Calculated properties

rhombohedral MnSnO$_3$ [R3c] by PET-OMat-S (machine-learned potential) (remark: not the ground state) → unit cell volume (hexagonal axes, Z = 6) 369.3 Å³, volume per atom 12.31 Å³
triclinic Cu$_2$Mg(PO$_4$)$_2$ [P1] by r2SCAN+U → unit cell volume 142.0 Å³, number of atoms in the cell 13
monoclinic Pr$_2$SiO$_4$Te by DFT-r2SCAN → unit cell volume (Z = 4) 568.3 Å³
BaNbCuAs2 [I-4m2] by DFT-r2SCAN → unit cell volume (Z = 2) 227.9 Å³
monoclinic Sc$_3$Ag$_2$Si$_4$ [C2/m] by SevenNet-l3i5 (machine-learned potential) → unit cell volume (18 atoms) 319.6 Å³
PtTl [P63/mmc] by DFT-r2SCAN → unit cell volume (Z = 2) 87.04 Å³
LaZn2 [Imma] by AM05 → unit cell volume 254.3 Å³, number of atoms in the cell 12
tetragonal Ga$_4$AsSb$_3$ [P$\bar{4}$m2] by DFT-r2SCAN (remark: doubtful: two programs disagree under PBEsol) → unit cell volume 218.1 Å³, number of formula units Z 1, volume per atom 27.26 Å³